First-principles data

We ran r2SCAN+rVV10 with HSE06 band edges on an InGaO3(0001)/hexagonal MoS2(0001) stack and found that its valence band lineup (InGaO3 measured from MoS2) is -3.79 eV and its conduction band lineup (InGaO3 measured from MoS2) is -1.94 eV. When Cu2CdSiTeSe3 (Cm, no. 8) is calculated with hybrid DFT (HSE06), the minimum swap energy ΔE_swap over pairs of unlike atoms is 0.34 eV. We ran DFT (PBEsol) on Pb2Sn2HgS5 (Cm, no. 8) (+1.5% biaxial strain in (010), no Poisson relaxation) and found that its lowest optical-branch frequency at the BZ center (negative for an imaginary mode) is 21.63 cm-1. We ran r2SCAN+rVV10 on C28H26CuN4O10 (P-1, no. 2) and found that its ΔEf is -0.32 eV atom⁻¹.